Simulation summary

r²SCAN predicts that BaAlBO4 (Cm) has a nearest neighbours (B–O) of 1.47 Å, a nearest neighbours (Al–O) of 1.74 Å and a nearest neighbours (Ba–O) of 2.66 Å.
r²SCAN gives monoclinic Ga3 Ni1 Sc6 (P21/m) a nearest neighbours (Sc–Ni) of 2.50 Å and a nearest neighbours (Sc–Ga) of 2.68 Å.
r2SCAN+rVV10 predicts that Na2MgPuCl8 (P2/m) has a nearest neighbours (Mg–Cl) of 2.38 Å, a nearest neighbours (Pu–Cl) of 2.58 Å and a nearest neighbours (Na–Cl) of 2.66 Å.
r²SCAN gives rhombohedral N8 Nd5 Pm3 (R-3m) a nearest neighbours (Pm–N) of 2.56 Å and a nearest neighbours (Nd–N) of 2.57 Å.
r²SCAN predicts that tetragonal Pd2 Sc1 Zn1 (P4/mmm) has a nearest neighbours (Pd–Zn) of 2.71 Å and a nearest neighbours (Sc–Pd) of 2.79 Å.
r²SCAN predicts that Cu2Zn6Al (C2/m) has a nearest neighbours (Cu–Al) of 2.49 Å, a nearest neighbours (Cu–Zn) of 2.56 Å and a nearest neighbours (Zn–Zn) of 2.56 Å.
r²SCAN predicts that LaMgPd2Zn2 (P-3m1) has a nearest neighbours (Pd–Zn) of 2.56 Å, a nearest neighbours (Mg–Zn) of 2.86 Å and a nearest neighbours (La–Pd) of 3.29 Å.
r²SCAN predicts that orthorhombic La1 Rh1 Y2 (Cmcm) has a nearest neighbours (La–Rh) of 2.85 Å and a nearest neighbours (Y–Rh) of 2.89 Å.